Simulation summary

Formula; Symmetry; System; Theory; Remark; Result
ZrSiO₄; -; O-vacancy-assisted migration of O-site N, zircon-type, q=-1; r2SCAN meta-GGA; "At the highest saddle the closed shell isn't the lowest electronic state; this method missed its lab check"; migration barrier (in all three dimensions) 4.07 eV
MgAu₂F₈; #12; -; r²SCAN+rVV10; -; "gap slope with pressure -36.8 meV/GPa; calculated gap slope with log volume 1.34 eV; calculated least direct gap slope with log volume 1.15 eV; hydrostatic bulk modulus 36.5 GPa"
Ba2In3Ge2; C2/m; -; r2SCAN meta-GGA; -; "mean Bader basin volume (Ba) 28.4 Å³; mean Bader basin volume (In) 30.8 Å³; mean Bader basin volume (Ge) 29.1 Å³"
WNi₆Zn; #123; -; r2SCAN meta-GGA; -; volume 11.3 Å³/atom
(110)-oriented Ag₂CdGeTeSe₃ surface; #8; a half-occupied layer of Cd termination above Te, from the bulk band edges; r²SCAN+rVV10; -; surface electron affinity 4.86 eV
Co3Ru; P-6m2; -; r2SCAN meta-GGA; -; "thermal expansion at 300 K (a) 10.4 ppm/K; thermal expansion at 300 K (b) 10.4 ppm/K; thermal expansion at 300 K (c) 21.0 ppm/K"
HgSn₄SeTe₄; #107; -; r²SCAN+rVV10; -; formation energy -0.26 eV/atom
(134̄1)-oriented NiSi₁₆N₃₁ surface; #146; -; r2SCAN meta-GGA; -; surface energy 1.93 J/m2
film of Y₂Au on SiGe (110); -; -; r2SCAN meta-GGA; -; interface energy -0.80 J/m²
YMnFeGe₂; #119; -; HSE06 hybrid DFT; -; volume 18.1 Å³/atom
CaAg2Zn2; I4/mmm; -; r2SCAN meta-GGA; -; "electrons per atom (filled shells, Ag 4d) 9.9; band centre from the Fermi level (filled shells, Ag 4d) -5.08 eV; electrons per atom (filled shells, Zn 3d) 10; band centre from the Fermi level (filled shells, Zn 3d) -7.57 eV"
AlB₂N₃; #8; at a pressure of 16 GPa; HSE06 hybrid DFT; -; calculated smallest direct gap 4.519 eV
Y₃In₃TiTe₈; #166; -; r²SCAN+rVV10; -; "mean on site force constant (Y) 99 N/m; mean on site force constant (In) 31 N/m; mean on site force constant (Ti) 83 N/m; mean on site force constant (Te) 76 N/m"
Rb2MnCl4; I4/mmm; (001) surface, ending in Cl over Rb, from the bulk band edges; r²SCAN+U+rVV10; -; surface electron affinity 0.97 eV
CaLa₄P₅; #71; -; r²SCAN+rVV10; -; bulk modulus 71 GPa
Ca₂Zn₃Al; #8; -; r2SCAN meta-GGA; -; "absorption of a small sphere in water (400 to 700 nm) 20 μm²/μm³; absorption of a small sphere in water (700 to 1350 nm) 4.5 μm²/μm³"
2H-ScCuO2; P63/mmc; Na substituting for Cu, 1 in 8; MACE-MPA-0 (machine-learned potential); -; substitution energy -1.24 eV
Cu₂ZnSnS₄; #112; -; r2SCAN meta-GGA; -; "electrons per atom (filled shells, Sn 5p) 2.0; electrons per atom (filled shells, S 3p) 4.9; band centre from the valence band top (filled shells, S 3p) -4.19 eV"
Se5S3; P1; at 2 GPa; PET-OMAD-S+D3(BJ) (machine-learned potential); -; volume 21.4 Å³/atom
MgZn₂N₂; #164; electron transport; HSE06 with spin–orbit coupling; -; "Seebeck coefficient at 900 K (doping 1e+18 per cm³) -398 μV/K; Seebeck coefficient at 900 K (doping 1e+19 per cm³) -210 μV/K; Seebeck coefficient at 900 K (doping 1e+20 per cm³) -75 μV/K"
NaAg2SbBr8; P2/m; -; r²SCAN+rVV10; -; net spin moment (with spin-orbit coupling) 0.70 μB per formula unit
CaPtSn; #198; -; PET-OMat-S (machine-learned potential); -; lowest optical phonon at the zone centre (negative if imaginary) 32.34 cm⁻¹
Hf₃ZrAs₂P₂; #156; -; r2SCAN meta-GGA; -; "field gradient Vzz (Zr) -2.68 ×10²¹ V/m²; field gradient's asymmetry (Zr) 0.00; quadrupole coupling size (Zr) 11.4 MHz; highest NQR line (Zr) 3.43 MHz"
PdAgZn₂; #10; -; r2SCAN meta-GGA; -; "states at the Fermi level per eV per atom of its element (Pd 4d) 0.22; states at the Fermi level per eV per atom of its element (Ag 4d) 0.038; states at the Fermi level per eV per atom of its element (Zn 3d) 0.006"
La2Ti3O9; P-1; -; r2SCAN meta-GGA; -; "elastic constant (C24) -11.1 GPa; elastic constant (C25) 5.0 GPa; elastic constant (C26) -13.6 GPa; elastic constant (C34) -13.2 GPa; elastic constant (C35) -1.6 GPa; elastic constant (C36) -11.2 GPa"
Fe₂MoTe₆; #12; -; PBEsol+DMFT; doubtful: the cells may differ in a second way, such as a distortion that only some of them made, so their differences needn't come from the stated change; largest lasting moment of a d shell in the paramagnet 0.345 μB
Y2MnIr3Ge4; P-4m2; -; r2SCAN meta-GGA; -; states at the Fermi level 0.51 per eV per atom
In4SOTe4; Imm2; -; BLYP; doubtful: it includes the strain energy of another functional's geometry; energy of mixing from In2STe2 and In2OTe2 in the I41md structure 1.082 meV/atom
Ti₃Ge; #59; -; r2SCAN meta-GGA; -; "electrons per atom (filled shells, Ti 3d) 3.0; band centre from the Fermi level (filled shells, Ti 3d) -1.46 eV; electrons per atom (filled shells, Ge 4s) 1.4; band centre from the Fermi level (filled shells, Ge 4s) -9.43 eV; electrons per atom (filled shells, Ge 4p) 3.3; band centre from the Fermi level (filled shells, Ge 4p) -3.45 eV"
La₂Fe₂Si₂B; #12; -; r2SCAN meta-GGA; -; "states at the Fermi level per eV per atom of its element (La 5d) 0.45; states at the Fermi level per eV per atom of its element (La 4f) 0.047; states at the Fermi level per eV per atom of its element (Fe 3d) 0.51; states at the Fermi level per eV per atom of its element (Si 3p) 0.11; states at the Fermi level per eV per atom of its element (B 2p) 0.11"
(001)-oriented BePt₄S₅ surface; #119; -; r2SCAN meta-GGA; may be polar; surface energy 1.96 J/m2
C₄H₁₂Cu₃Mo₂N₂O₁₀; #2; -; r²SCAN+U+rVV10; -; net magnetic moment 0.00 μB/atom